Calculated properties

Task: estimate the r2SCAN meta-GGA result for tetragonal LaSc2Mg in P4mm.
Answer: shear elastic modulus 24.3 GPa, modulus of elasticity 61.4 GPa, Poisson's ratio σ 0.26, ρ 3.79 g/cm3, bulk modulus 42.8 GPa and universal anisotropy index A^U 2.0

Task: estimate the r2SCAN meta-GGA result for hexagonal Hf2GeSb in P63/mmc.
Answer: imaginary part of the interband dielectric function at 0.5 eV 11, imaginary part of the interband dielectric function at 0.75 eV 10, imaginary part of the interband dielectric function at 1 eV 13, imaginary part of the interband dielectric function at 1.25 eV 14, imaginary part of the interband dielectric function at 1.5 eV 14 and imaginary part of the interband dielectric function at 2 eV 19

Task: estimate the EV93 result for triclinic Cs2Ag2HfSe3S in P1.
Answer: electron band mass 0.40 m₀

Task: estimate the r2SCAN + spin-orbit coupling result for electrons in Sr2Zr7O16 in R-3.
Answer: Seebeck coefficient S at T = 600 K and doping concentration 1e+18 cm⁻³ -810 uV/K, Seebeck coefficient S at T = 600 K and doping concentration 1e+19 cm⁻³ -612 uV/K, Seebeck coefficient S at T = 600 K and doping concentration 1e+20 cm⁻³ -413 uV/K and Seebeck coefficient S at T = 600 K and doping concentration 1e+21 cm⁻³ -217 uV/K

Q: What does r2SCAN+rVV10 give for rhombohedral C in R-3m?
A: The stacking period per layer in the parent crystal is 3.35 angstrom and the shortest distance between atoms in adjacent layers is 3.35 angstrom.

Task: estimate the BEEF-vdW result for tetragonal Y2FeO4 in I4/mmm (2 GPa).
Answer: electronic density of states near the Fermi level (within about 0.2 eV) 0.312 states/eV per atom, degree of spin polarisation around E_F -62.17 % and maximum site-projected spin moment 2.342 μB

Task: estimate the r2SCAN meta-GGA result for tetragonal ScSnTaO6 in P42nm.
Answer: maximum thickness-shear electromechanical coupling coefficient k² 0.3 %, largest effective e_31 of a substrate-clamped film 0.39 C/m2 and energy-harvesting figure of merit FOM_max 0.79 GPa

Task: estimate the r2SCAN meta-GGA result for tetragonal Ag2CdGeO4 in I-4 (remark: has imaginary modes; without LO-TO splitting).
Answer: highest optical phonon frequency at Γ 722 cm^-1

Q: What does r2SCAN+U give for monoclinic Hg2Mn3O8 in C2/m (at a temperature of 300 K)?
A: The cutoff frequency for 50% of the phonon heat transport is 56 cm^-1 and the cutoff frequency for 90% of the phonon heat transport is 307 cm^-1.

Task: estimate the RPBE result for the (11-20) surface of BaInBi in P3m1 (remark: relaxed again to a volume 9% larger than its try's).
Answer: RPBE ΔE_ads(*O) -0.08 eV, RPBE adsorption energy of CO -0.25 eV and E_ads(O) − E_ads(CO) (RPBE) 0.17 eV

Task: estimate the r2SCAN meta-GGA result for monoclinic Ba8AlSn2 in C2/m.
Answer: magnetic moment per atom 0.0 μB/atom

Task: estimate the r2SCAN meta-GGA result for monoclinic Y6P3TeS2 in C2/m.
Answer: calculated energy gap including spin-orbit interaction 0.00 eV

Task: estimate the r2SCAN meta-GGA result for GaTi5S8 in C2/m.
Answer: principal component of the electric field gradient at the gallium site -1.46 ×10²¹ V/m², η_Q(Ga) 0.87, absolute value of eQV_zz/h at the gallium nucleus 6.03 MHz and max. NQR freq. (Ga) 3.37 MHz

Q: What does HSE06 + spin-orbit coupling give for the interface of HgxCd1−xS (x = 0.4375) with HgxMg1−xSe (x = 0.125), coherently strained to (001)-oriented InP?
A: The conduction band discontinuity ΔE_c (positive if higher in the second layer) is 1.129 eV, the valence band discontinuity ΔE_v (positive if higher in the first layer) is 0.234 eV, the calculated energy gap of the first layer is 1.268 eV and the calculated energy gap of the second layer is 2.630 eV.

Task: estimate the r2SCAN meta-GGA result for orthorhombic YGa4 in Imma.
Answer: lightness (L*) 89, CIELAB a* (+ red, − green) 0.00, b* 1 and CIELAB chroma 1

Q: What does r2SCAN meta-GGA give for Be2TeS in I-42d?
A: The phonon cutoff frequency is 593 cm^-1, the phonon band center is 333 cm^-1, the Debye characteristic temperature from the first moment of the phonon spectrum is 639 K, the maximum phonon gap width Δω_max is 125 cm^-1, the zero-point vibrational energy (ZPVE) is 61.9 meV atom⁻¹ and the constant-volume specific heat capacity at 298 K is 0.442 J/g·K.

Q: What does r2SCAN+rVV10 give for triclinic C13H14N6O3 in P-1?
A: The N 2p electron count per atom (filled states) is 3.0 and the centroid of the occupied N 2p PDOS (E_VBM = 0) is -4.93 eV.

Task: estimate the r2SCAN meta-GGA result for tetragonal WGe2 in I4/mmm (at a temperature of 600 K).
Answer: heat-carrier mean free path (median) 13 nm, median group speed of heat-conducting phonon modes 2.3 km/s and median phonon scattering time for heat-carrying modes 5.4 ps

Task: estimate the r2SCAN+rVV10 result for orthorhombic H4N2SO2 in Fdd2.
Answer: shear elastic modulus 12.4 GPa, modulus of elasticity 31.4 GPa, Poisson's ratio σ 0.26, ρ 1.94 g/cm3, bulk modulus 21.4 GPa and universal anisotropy index A^U 0.37
Experiment gives H4N2SO2 (Fdd2) a density of 1.807 g/cm³.

Task: estimate the r2SCAN meta-GGA result for tetragonal LaNi2SnAs in P4/nmm.
Answer: principal component of the electric field gradient at the arsenic site -9.67 ×10²¹ V/m², η_Q(As) 0.00, absolute value of eQV_zz/h at the arsenic nucleus 72.7 MHz and max. NQR freq. (As) 36.4 MHz

Task: estimate the r2SCAN meta-GGA result for hexagonal ScTi2Zn6 in P6/mmm.
Answer: real dielectric function ε_1(633 nm) 0.97 and dielectric loss factor ε″ at 633 nm wavelength 17

Q: What does r2SCAN meta-GGA give for TaNiAs in Pnma?
A: The R(450 nm) is 46 %, the R(550 nm) is 48 %, the R(633 nm) is 49 % and the R(650 nm) is 50 %.

Q: What does Stillinger-Weber (force field) give for monoclinic Cd4HgSTe4 in Cm?
A: The polycrystalline shear modulus in the Voigt-Reuss-Hill approximation is 20.97 GPa, the VRH Young's modulus is 54.58 GPa, the Poisson's ratio (Voigt–Reuss–Hill average) is 0.302, the v_L (polycrystal) is 3.450 km/s, the transverse sound velocity v_t of the polycrystalline aggregate is 1.839 km/s and the Debye temperature derived from elastic moduli is 192.8 K.

Task: estimate the HSE06 hybrid DFT result for tetragonal CeNi2Ge2 in I4/mmm.
Answer: calculated band-gap energy 0.0 eV
Measurements on it find a band gap of 0 eV (a metal, no gap).